Simulation summary

| Formula | Space group | System | Method | Remark | Result |
|---|---|---|---|---|---|
| PdHfSb(010) surface | Pnma | 10.9 Å slab | r2SCAN+SOC | doubtful: it includes the strain energy of another functional's geometry | surface energy per unit area 1.15 J/m² |
| amorphous Al2O3 | - | interstitial C, mean over sites | HSE06 | this method failed its lab check; a learned potential made the glass | (2+/0) charge transition level above the VBM 3.33 eV; (2+/0) charge transition level below the CBM 2.13 eV; (-/3-) charge transition level above the VBM 4.40 eV; (-/3-) charge transition level below the CBM 1.06 eV; (0/3-) charge transition level above the VBM 4.25 eV; (0/3-) charge transition level below the CBM 1.21 eV |